1. Bi<sub>2</sub>GeO<sub>5</sub> (Cmc2<sub>1</sub>, #36): DFT-r2SCAN cell volume V (Z = 4) 468.6 Å³
2. Ba<sub>2</sub>CuO<sub>3</sub> (Immm, #71): DFT-PBEsol cell volume V (Z = 2) 200.9 Å³
3. Mo<sub>2</sub>Rh<sub>9</sub>Zn (P4/mmm, #123): DFT-r2SCAN cell volume V (12 atoms) 167.3 Å³
4. HgNb<sub>6</sub>S<sub>8</sub> (P-3, #147): DFT-r2SCAN cell volume V 275.9 Å³, number of atoms in the cell 15, volume per atom 18.39 Å³
5. SrCaSn<sub>2</sub>O<sub>6</sub> (P4/mmm, #123): rigid-ion Morse (force field) cell volume V 132.0 Å³, number of atoms in the cell 10
6. RbCuMoS<sub>4</sub> (I-4, #82): DFT-r2SCAN cell volume V 361.5 Å³, number of atoms in the cell 14, volume per atom 25.82 Å³
7. TiO2(B) (C2/m): GFN1-xTB (tight binding) cell volume V 253.7 Å³, number of atoms in the cell 24
8. Mg<sub>2</sub>Be<sub>2</sub>S<sub>3</sub>Te (Pmmm, #47): TM cell volume V (8 atoms) 134.5 Å³, volume per atom 16.82 Å³
9. TaW (Cmmm, #65): DFT (LDA) cell volume V 64.23 Å³, number of formula units Z 2
10. Pd<sub>4</sub>Pt<sub>4</sub>Zn<sub>3</sub> (Cm, #8): PET-OMAD-S (machine-learned potential) cell volume V (22 atoms) 315.7 Å³
11. ScTiB4 (P6/mmm): r²SCAN+SOC cell volume V 55.44 Å³, number of atoms in the cell 6, volume per atom 9.241 Å³
12. AuNiPdSn (P3m1, #156): PET-OMat-S (machine-learned potential) cell volume V 74.49 Å³, number of formula units Z 1